First-principles data

CsCl-type TiRu; r²SCAN; DOS near E<sub>F</sub> (about ±0.2 eV): 0.225 states/eV per atom; average band velocity magnitude at E<sub>F</sub>: 7.495 10⁵ m/s; unscreened plasma energy averaged over polarisation directions: 4.696 eV; (ρλ)_avg over directions: 16.66 10⁻¹⁶ Ω m²
TaNb<sub>2</sub>N<sub>3</sub> [R32, no. 155], (10-10)-oriented surface, 5.9 Å thick layer; rev-vdW-DF2; vacuum work function: 4.3 eV
fluorite-type AuGa<sub>2</sub>, pressurized to 10 GPa; WC; lowest optical phonon frequency at Γ (imaginary shown as negative): 175.7 cm-1
La2ZrS5 [Pbam]; r²SCAN+rVV10; ΔE<sub>f</sub>: -2.3 eV/atom
Re8RuAl2Si3 [P4/mmm]; r²SCAN; volumetric mass density: 15.12 g cm⁻³; signed distance to the hull of all other phases (positive above): 22 meV per atom; atomization energy per atom: 6.59 eV/atom; DOS at E<sub>F</sub>: 0.34 per eV per atom
ordered Mg<sub>0.4</sub>Zn<sub>0.6</sub>O [Imm2, no. 44], uniaxial [100] strain of +2%; GGA-PBEsol; orientationally averaged effective hole mass (harmonic average): 1.380 m₀; energy difference ΔE with respect to the unstrained lattice: 1.584 meV per atom; uniaxial stress (tension positive): 2.179 GPa
CuAl4 [I4/m]; EAM (force field); V/N: 16 Å³/atom
Ta2MoRe [Fm-3m]; GGA-PBEsol; ΔE<sub>f</sub>: -0.3 eV/atom
InScN2 [P-4m2], on the lattice of InGaN2; PBE0; calculated energy gap: 3.3 eV
TiNbB<sub>2</sub> [Amm2, no. 38], neutral vacant B site (site 2 of 2), 28-atom supercell; rev-vdW-DF2; DOS near E<sub>F</sub> (about ±0.4 eV): 0.479 states/eV per atom
(Se<sub>2</sub>S<sub>6</sub>)(I<sub>2</sub>) [P2/c, no. 13]; r²SCAN+D4; magnetic moment per atom: 0.0 μB per atom
Ta<sub>2</sub>NiH [I4/mcm, no. 140]; r²SCAN; volumetric mass density: 14.37 g cm⁻³; signed distance to the hull of all other phases (positive above): 1 meV per atom; atomization energy per atom: 5.98 eV/atom; DOS at E<sub>F</sub>: 0.55 per eV per atom
Cu3Au-type PdCu<sub>3</sub>, (001) plane strained biaxially by -0.8%; GGA-PBEsol; lowest optical phonon frequency at Γ (imaginary shown as negative): 151.1 cm-1; basal-plane resistivity due to electron-phonon scattering at room temperature: 2.612 μΩ-cm; phonon resistivity ρ<sub>ph</sub> parallel to c at room temperature: 2.683 μΩ-cm; λ<sub>e</sub>-ph: 0.113; electron mean free path at room temperature: 33.69 nm
LaZn2Al2 [I4/mmm]; r²SCAN; volumetric mass density: 5.44 g cm⁻³; signed distance to the hull of all other phases (positive above): -36 meV per atom; atomization energy per atom: 3.32 eV/atom; DOS at E<sub>F</sub>: 0.30 per eV per atom
Cs<sub>4</sub>ZnCl<sub>6</sub> [Im-3m, no. 229], uniaxial [001] strain of -3%; GGA-PBEsol; volumetric mass density: 3.086 g cm⁻³; average nearest-neighbor distance: 2.811 Å; smallest first-neighbour distance of cesium: 3.357 Å; longest Cs bond length in the first coordination shell: 3.425 Å; ⟨ε<sub>⊥</sub>⟩: 0.965 %
TaAgCo<sub>2</sub> [P4/mmm, no. 123]; GGA-PBEsol; V/N: 13 Å³/atom